Computed values

PET-OMat-S+D3(BJ) (machine-learned potential) predicts that Li₂CdGeSe₂Te₂ in Fmm2 has a unit cell volume (Z = 4) of 854.6 Å³ and a volume per atom of 26.71 Å³.
r2SCAN+rVV10 gives AcNiGe in P4/nmm a unit cell volume (Z = 2) of 134.0 Å³.
PET-OMAD-S (machine-learned potential) predicts that Au3Cu4 in Imm2 has a unit cell volume of 194.1 Å³ and a number of formula units Z of 2.
r2SCAN gives TaCo₃ in P6₃/mmc a unit cell volume (8 atoms) of 95.36 Å³.